Calculated properties

| compound | symmetry | case | theory | remark | formation energy with the Fermi level at midgap [eV] |
|---|---|---|---|---|---|
| ordered Mg₀.₅Hg₀.₅SnP₂ | #82 | Hg vacancy (VHg), at the defect's most favorable μ limit | r2SCAN+rVV10 with HSE06 band edges | further charges may be stable | 2.22 |
| FeSi₄P₄ | #1 | C substitutional on P (CP), 1a site at x = 0.76, y = 0.64, z = 0.56, growth conditions giving the lowest defect formation energy | r2SCAN with HSE06 band edges | further charges may be stable | 1.50 |
| Cu₂ZnSiS₄ | #31 | Mg substitutional on Cu (MgCu), at the defect's most favorable μ limit | r2SCAN with HSE06 band edges | - | 1.19 |
| Sr₃SiO | #62 | O vacancy (VO), at the defect's most favorable μ limit | r2SCAN+rVV10 with HSE06 band edges | further charges may be stable | 0.80 |
| V₂O₃(SeO₄)₂ | #15 | vanadium self-interstitial, host decomposition products as atomic reservoirs | r2SCAN with HSE06 band edges | - | 2.82 |
| GaAl4P5 | Imm2 | C on P's site, site 4d at 0 0.3 0.75, in the growth that favours it most | r2SCAN with HSE06 band edges | - | 1.13 |
| scheelite-type KTcO₄ | - | Sr substitutional on K (SrK), at the defect's most favorable μ limit | r2SCAN with HSE06 band edges | further charges may be stable; Its formation energy is below zero at every Fermi level, so either the crystal takes up this defect in bulk, or a competing phase that would limit it isn't listed | -1.37 |
| As2O5 | P212121 | Sb on As's site, site 4a at 0.12 0.65 0.9, in equilibrium with the phases into which the crystal would decompose | r2SCAN with HSE06 band edges | - | 0.24 |
| Au₃NbTe₄ | #215 | Au self-interstitial (Auᵢ), at the defect's most favorable μ limit | r2SCAN+rVV10 with HSE06 band edges | further charges may be stable | 1.19 |
| tilasite (CaMg(AsO₄)F) | - | F vacancy (VF), at the defect's most favorable μ limit | r2SCAN with HSE06 band edges | - | 0.69 |
| BaNdGaO₄ | #19 | O vacancy (VO), 4a site at x = 0.24, y = 0.45, z = 0.3, growth conditions giving the lowest defect formation energy | r2SCAN with HSE06 band edges | further charges may be stable | 0.30 |
| Mg2GaPN4 | Pmn21 | Al on Mg's site, in the growth that favours it most | r2SCAN with HSE06 band edges | - | 0.18 |
| marcasite-type RuSb2 | Pnnm | interstitial H, in the growth that favours it most | r2SCAN with HSE06 band edges | further charges may be stable | 1.06 |
| ordered CdTe₀.₂S₀.₈ | #119 | F substitutional on Te (FTe), at the defect's most favorable μ limit | r2SCAN+rVV10 with HSE06 band edges | further charges may be stable | 0.57 |
| MgB₄ | #62 | H interstitial (Hᵢ), at the defect's most favorable μ limit | r2SCAN with HSE06 band edges | further charges may be stable | 2.25 |
| KCuZrSe₃ | #63 | Ba substitutional on K (BaK), at the defect's most favorable μ limit | r2SCAN with HSE06 band edges | - | 0.03 |